Calculated properties

## La2PdPt4Ge3 in P-4m2
r²SCAN results
DOS(E_F) (with SOC): 0.59 per eV per atom

## La2PdZrS5 in Cmc21
r²SCAN results
Pd–S nearest-neighbor distance: 2.36 Å
Zr–S nearest-neighbor distance: 2.46 Å
La–S nearest-neighbor distance: 2.86 Å

## In2AlSb3 in No. 119
r²SCAN+rVV10 results
energy offset between the first and second valence bands: 0.00 eV

## MnFe3 in No. 187
r²SCAN results
density of states within about 0.2 eV of the Fermi energy: 1.164 states/eV per atom
avg. Fermi velocity v_F: 3.250 10⁵ m/s

## La3YO6 in No. 148, F_O, Wyckoff site 18f, x = 0.03, y = 0.21, z = 0.41
r²SCAN with HSE06 band edges results
number of unpaired electrons per defect of charge +1: 0.00
number of unpaired electrons per defect of charge 0: 1

## PbSnCl6 in No. 148
r²SCAN+rVV10 results
electric field gradient V_zz at Pb: 0.27 ×10²¹ V/m²
EFG asymmetry (Pb): 0.00
electric field gradient V_zz at Sn: 0.087 ×10²¹ V/m²
EFG asymmetry (Sn): 0.00
electric field gradient V_zz at Cl: 17.8 ×10²¹ V/m²
EFG asymmetry (Cl): 0.35

## MnP3 in No. 62
r²SCAN results
stiffness coefficient c11: 333 GPa
stiffness coefficient c12: 34.8 GPa
stiffness coefficient c13: 57.2 GPa
stiffness coefficient c22: 117 GPa
stiffness coefficient c23: 91.5 GPa
stiffness coefficient c33: 283 GPa

## La2OSeCl2 in No. 26
r²SCAN shifted to the HSE06 gap results
direct absorption onset at α = 1 μm⁻¹: 3.58 eV
calculated absorption edge offset above E_g: 0.73 eV
direct absorption onset at α = 10 μm⁻¹: 4.02 eV
optical absorption coefficient for vertical transitions at a wavelength of 589 nm: 0.00 per μm
ideal PCE at 0.5 μm absorber thickness (direct transitions only): 2.5 %

## InAl4N2As3 in No. 160
LDA results
remark: doubtful: it includes the strain energy of another functional's geometry
formation energy per atom: -0.4 eV atom⁻¹

## Zr2TaSe5Te in No. 8
rVV10 results
formation energy per atom: -1.0 eV atom⁻¹

## Cr2Pt2AgAu3 in No. 69
GGA-PBEsol results
aggregate compressional wave velocity V_P: 4.035 km s⁻¹
polycrystalline shear wave velocity: 1.889 km s⁻¹
elastic Debye temperature θ_D: 253.2 K

## Hf0.75Sn0.25O2 in P21/c, random alloy
HSE results
calculated energy band gap: 5.0 eV

## Ba3Ga2Ge2 in No. 71
r²SCAN results
incompressibility: 37 GPa

## V7S13 in No. 2
r²SCAN+rVV10 results
cell volume per atom: 18 A^3/atom

## CrTiSe4 in No. 10
r²SCAN+rVV10 results
modulus of the titanium nuclear quadrupole coupling e²Qq/h: 14.2 MHz
highest NQR transition frequency for Ti: 3.03 MHz

## RbAg2MnCl6 in No. 2
r²SCAN+U+rVV10 results
distance to the convex hull: 62 meV/atom
calculated density: 3.30 g/cm3

## TaNb5S6 in P-31m
GGA-PBEsol results
remark: without LO-TO splitting
maximum zone-center phonon frequency (no LO-TO splitting): 396 cm^-1

## RbYSe2 in R-3m
r²SCAN+rVV10 shifted to the HSE06 gap results
ordinary index n_o at 589 nm (E ⊥ c): 2.42
n_c(589 nm): 2.29

## BaIn2Se4 in I422, at 300 K
r²SCAN+rVV10 results
cubic anharmonicity of the forces at classical thermal amplitudes as a percentage of the harmonic term: 20
% of heat-carrying phonon scattering from 4ph processes: 10
tunnelling contribution as a percentage of thermal conductivity: 5

## Ba2V3CrAs4 in P42/mcm
r²SCAN results
calculated density: 5.78 g/cm3
decomposition energy (negative if stable): -3 meV/atom
cohesive energy of the solid: 4.15 eV atom⁻¹
DOS at E_F: 0.39 per eV per atom

## BaSe3 in P-421m, holes
r²SCAN with spin–orbit coupling results
remark: The undoped crystal's own electrons and holes change the coefficient by 10 μV/K or more up to 10¹⁸ per cm³ at 900 K, and the second set's often at heavier doping and lower temperature too. Those values hang on the gap, and on giving electrons and holes the same relaxation time. r2SCAN usually makes a gap too narrow. HSE06 gives these bands a gap of 1.85 eV
peak thermoelectric power factor per relaxation time at 300 K: 21 ×10¹⁰ W/(m K² s)
peak thermoelectric power factor per relaxation time at 600 K: 43 ×10¹⁰ W/(m K² s)
peak thermoelectric power factor per relaxation time at 900 K: 50 ×10¹⁰ W/(m K² s)

## ordered Mg0.5Cd0.5Se in No. 115, P_Se
r²SCAN+rVV10, against HSE06's band edges results
donor level below the CBM: 2.21 eV
acceptor ionization energy ΔE_A from the valence band edge: 0.89 eV
depth of the defect's deepest level from the nearer band edge: 0.89 eV
defect-related photoluminescence (PL) peak energy: 1.26 eV
classical carrier capture barrier ΔE_b: 1.13 eV

## CoGaSb2 in No. 2
r²SCAN+rVV10 results
total magnetic moment per atom: 0.1 μ_B/atom

## Na2Ti2Bi2O in I4/mmm
r²SCAN results
titanium 3d occupation number per atom: 2.7
occupied Ti 3d band center relative to the Fermi level: -2.14 eV
bismuth 6s occupation number per atom: 1.7
occupied Bi 6s band center relative to the Fermi level: -11.05 eV
bismuth 6p occupation number per atom: 4.1
occupied Bi 6p band center relative to the Fermi level: -2.41 eV